With r²SCAN, we obtain for wurtzite ZnO (P63mc) an ion-clamped dielectric constant of 4.37, a lattice contribution to the static dielectric constant of 4.74, an index of refraction (n) of 2.09, a refractive index anisotropy (Δn) of 0.014, a below-gap reflectance of 0.125 and an electronic polarizability volume of 2.98 Å³ per formula unit. In experiments on it, the electronic permittivity is 3.7 (wurtzite, 298 K), the refractive index is 2.01 (at 633 nm) and the size of the birefringence is 0.016 (hexagonal, at 589 nm).
Calculations on La2NiPN (P2_1/m) with r²SCAN yield an elastic constant C44 of 60.9 GPa, an elastic constant C55 of 34.6 GPa, an elastic constant C66 of 48.1 GPa, an elastic constant C15 of 4.9 GPa, an elastic constant C25 of 2.7 GPa and an elastic constant C35 of -5.3 GPa.
Calculations on Ba2Cu(PO4)2 (C2/m) with r²SCAN yield a mean Ba on-site force constant of 105 N/m, a mean Cu on-site force constant of 226 N/m, a mean P on-site force constant of 991 N/m and a mean O on-site force constant of 319 N/m.
With HSE, we obtain for BaSrV4N8 (barium strontium vanadium nitride) (P-31m) a calculated minimum direct energy gap of 2.37 eV and a calculated Eg (with SOC) of 2.27 eV.
Calculations on Ti2VAuN (titanium vanadium gold nitride) (P4/mmm) with r²SCAN yield a density of states at the Fermi energy including spin-orbit interaction of 0.49 per eV per atom.
With r²SCAN+rVV10, we obtain for Ba6SbP3 (P2_1/m) a one-dimensional r.m.s. amplitude of vibration of barium atoms at 298 K of 0.127 angstrom, a one-dimensional r.m.s. amplitude of vibration of antimony atoms at 298 K of 0.121 angstrom and a one-dimensional r.m.s. amplitude of vibration of phosphorus atoms at 298 K of 0.131 angstrom.
With r²SCAN, we obtain for Ga4Al3Sb3As4 (Imm2) a mean atomic volume of 25.4 A^3/atom.
Calculations on a cubic Ti2C(110)/antiperovskite K3AuO(110) junction with r²SCAN+rVV10 (remark: this method failed a lab check: work of separation) yield a separation work of 2.08 J/m2.